DFT results

Calculations on SrP (space group P-62m, no. 189) with HSE06 + SOC yield a ni at 600 K of 7.7e+14 per cm³ and a ni at 900 K of 6.6e+16 per cm³.
Calculations on stannite Cu2ZnSnSe4 with r2SCAN + SOC (remark: The undoped crystal's own electrons and holes change the coefficient by 10 μV/K or more up to 10¹⁹ per cm³ at 300 K, up to 10²⁰ at 600 K and up to 10²⁰ at 900 K, and the second set's often at heavier doping and lower temperature too. Those values, of which some even have their sign reversed, hang on the gap, and on giving electrons and holes the same relaxation time. r2SCAN usually makes a gap too narrow. HSE06 gives these bands a gap of 0.57 eV) yield a ni at room temperature of 1.7e+18 per cm³, a ni at 600 K of 9.7e+18 per cm³ and a ni at 900 K of 3.3e+19 per cm³.
With r2SCAN + SOC, we obtain for SrGeO3 (space group Pm-3m) (remark: The undoped crystal's own electrons and holes change the coefficient by 10 μV/K or more up to 10¹⁹ per cm³ at 900 K, and the second set's often at heavier doping and lower temperature too. Those values hang on the gap, and on giving electrons and holes the same relaxation time. r2SCAN usually makes a gap too narrow. HSE06 gives these bands a gap of 2.01 eV) a ni at 600 K of 6.7e+15 per cm³ and a ni at 900 K of 2.7e+17 per cm³.
With r2SCAN + SOC, we obtain for ordered InSb0.5P0.5 (space group I-42d, no. 122) (remark: The undoped crystal's own electrons and holes change the coefficient by 10 μV/K or more up to 10¹⁸ per cm³ at 600 K and up to 10¹⁹ at 900 K, and the second set's often at heavier doping and lower temperature too. Those values, of which some even have their sign reversed, hang on the gap, and on giving electrons and holes the same relaxation time. r2SCAN usually makes a gap too narrow. HSE06 gives these bands a gap of 0.69 eV) a ni at room temperature of 4.9e+14 per cm³, a ni at 600 K of 9e+16 per cm³ and a ni at 900 K of 7.2e+17 per cm³.
Calculations on Ag3SbSe4 (space group I-42m) with HSE06 + SOC yield a ni at room temperature of 5.6e+14 per cm³, a ni at 600 K of 1.6e+17 per cm³ and a ni at 900 K of 1.6e+18 per cm³.
Calculations on ordered Bi2Se1.5S1.5 (space group Pmc21, no. 26) with r2SCAN + SOC (remark: The undoped crystal's own electrons and holes change the coefficient by 10 μV/K or more up to 10¹⁹ per cm³ at 900 K, and the second set's often at heavier doping and lower temperature too. Those values hang on the gap, and on giving electrons and holes the same relaxation time. r2SCAN usually makes a gap too narrow. HSE06 gives these bands a gap of 1.11 eV) yield a ni at 600 K of 2.2e+16 per cm³ and a ni at 900 K of 8.4e+17 per cm³.
Calculations on ThOSe (space group P4/nmm, no. 129) with r2SCAN + SOC (remark: The undoped crystal's own electrons and holes change the coefficient by 10 μV/K or more up to 10¹⁸ per cm³ at 900 K, and the second set's often at heavier doping and lower temperature too. Those values hang on the gap, and on giving electrons and holes the same relaxation time. r2SCAN usually makes a gap too narrow. HSE06 gives these bands a gap of 1.36 eV) yield a ni at 600 K of 1.4e+15 per cm³ and a ni at 900 K of 8.4e+16 per cm³.
Calculations on ordered BaTe0.5Se2.5 (space group Cm, no. 8) with r2SCAN + SOC (remark: The undoped crystal's own electrons and holes change the coefficient by 10 μV/K or more up to 10¹⁸ per cm³ at 600 K and up to 10¹⁹ at 900 K, and the second set's often at heavier doping and lower temperature too. Those values, of which some even have their sign reversed, hang on the gap, and on giving electrons and holes the same relaxation time. r2SCAN usually makes a gap too narrow. HSE06 gives these bands a gap of 0.99 eV) yield a ni at room temperature of 1e+14 per cm³, a ni at 600 K of 1.5e+17 per cm³ and a ni at 900 K of 2.5e+18 per cm³.
With HSE06 + SOC, we obtain for omeiite (OsAs2) (space group Pnnm, no. 58) a ni at 600 K of 1.7e+15 per cm³ and a ni at 900 K of 1.7e+17 per cm³.
With HSE06 + SOC, we obtain for SrAgAs (space group P63/mmc, no. 194) a ni at room temperature of 1.3e+15 per cm³, a ni at 600 K of 1.2e+17 per cm³ and a ni at 900 K of 8.9e+17 per cm³.
With r2SCAN + SOC, we obtain for Ba3Ir(CN)3 (space group P63/m, no. 176) (remark: The undoped crystal's own electrons and holes change the coefficient by 10 μV/K or more up to 10¹⁸ per cm³ at 600 K and up to 10¹⁹ at 900 K, and the second set's often at heavier doping and lower temperature too. Those values, of which some even have their sign reversed, hang on the gap, and on giving electrons and holes the same relaxation time. r2SCAN usually makes a gap too narrow. HSE06 gives these bands a gap of 1.15 eV) a ni at 600 K of 2e+17 per cm³ and a ni at 900 K of 3.3e+18 per cm³.
With r2SCAN + SOC, we obtain for ZnGaAsS (space group R3m, no. 160) a ni at 900 K of 2.9e+15 per cm³.
With HSE06 + SOC, we obtain for Tl2PbZrSe4 (space group C2/c, no. 15) a ni at 600 K of 5.4e+15 per cm³ and a ni at 900 K of 1.6e+17 per cm³.
With r2SCAN + SOC, we obtain for BiTe (space group P-3m1) (remark: The undoped crystal's own electrons and holes change the coefficient by 10 μV/K or more up to 10²⁰ per cm³ at 300 K, up to 10²⁰ at 600 K and up to 10²⁰ at 900 K, and the second set's often at heavier doping and lower temperature too. Those values, of which some even have their sign reversed, hang on the overlap, and on giving electrons and holes the same relaxation time. r2SCAN can close a real gap. HSE06 gives these bands no gap) a ni at room temperature of 2.8e+19 per cm³, a ni at 600 K of 7.1e+19 per cm³ and a ni at 900 K of 1.3e+20 per cm³.
With r2SCAN + SOC, we obtain for marcasite-type CoAs2 (remark: The undoped crystal's own electrons and holes change the coefficient by 10 μV/K or more up to 10²¹ per cm³ at 300 K, up to 10²¹ at 600 K and up to 10²¹ at 900 K, and the second set's often at heavier doping and lower temperature too. Those values, of which some even have their sign reversed, hang on the overlap, and on giving electrons and holes the same relaxation time. r2SCAN can close a real gap. HSE06 gives these bands no gap) a ni at room temperature of 8.5e+21 per cm³, a ni at 600 K of 8.5e+21 per cm³ and a ni at 900 K of 8.5e+21 per cm³.
With r2SCAN + SOC, we obtain for SnS (space group Cmcm, no. 63) (remark: The undoped crystal's own electrons and holes change the coefficient by 10 μV/K or more up to 10¹⁹ per cm³ at 900 K, and the second set's often at heavier doping and lower temperature too. Those values hang on the gap, and on giving electrons and holes the same relaxation time. r2SCAN usually makes a gap too narrow. HSE06 gives these bands a gap of 1.31 eV) a ni at 600 K of 1.6e+16 per cm³ and a ni at 900 K of 5.2e+17 per cm³.